Bi2 Sr1 Te4 in R-3m, rhombohedral
functional: r2SCAN+rVV10
1D u_rms(Sr) at 0 K: 0.045 Å
1D u_rms(Bi) at 0 K: 0.038 Å
1D u_rms(Te) at 0 K: 0.041 Å

Al24 O40 Zn3 in Cm, monoclinic
functional: r2SCAN
Zn 3d PDOS at EF (states/eV/Zn atom): 0.15
Al 3p PDOS at EF (states/eV/Al atom): 0.002
O 2p PDOS at EF (states/eV/O atom): 0.21

Ca5Sb2As2 in Cmce
functional: r2SCAN+rVV10
electron effective mass mn* (density of states): 4.6 m₀
effective density of states at the conduction band edge at 300 K: 2.5e+20 cm^-3
gap to the next-higher conduction band: 0.00 eV
hole mass: 0.67 m₀
mh* (DOS): 0.83 m₀
Nv at 300 K: 1.9e+19 cm^-3

Mo1 O6 V3 in R3, rhombohedral
functional: HSE06
maximum absolute site-projected moment within Mo spheres: 1.55 μB
maximum absolute site-projected moment within V spheres: 1.53 μB